Calculated properties

Compound	Symmetry	Case	Method	Result
Sc3ZnO	P63/m	-	MACE-MPA-0 (machine-learned potential)	wavenumber of the lowest-lying optical phonon at the Brillouin zone centre (negative if imaginary) 104.7 cm-1
YCd<sub>2</sub> intermetallic	P6/mmm, hexagonal	-	GGA-PBEsol	wavenumber of the lowest-lying optical phonon at the Brillouin zone centre (negative if imaginary) 70.19 cm-1
rock-salt CaSe	-	hole-type charge carriers	r2SCAN+SOC	thermoelectric power (TEP) at 900 K with doping of 1e+18 per cubic centimetre 638 uV/K; thermoelectric power (TEP) at 900 K with doping of 1e+19 per cubic centimetre 441 uV/K; thermoelectric power (TEP) at 900 K with doping of 1e+20 per cubic centimetre 250 uV/K; thermoelectric power (TEP) at 900 K with doping of 1e+21 per cubic centimetre 105 uV/K
orthorhombic CaSnO<sub>3</sub>(001)/tetragonal Ga<sub>2</sub>AsP(112) [zincblende (110)] interface, fit 4	-	-	r2SCAN+rVV10	work of separation W<sub>sep</sub> 1.35 J m-2; d<sub>min</sub> (film–substrate) 1.96 Å; interface dipole (ID) -1.13 eV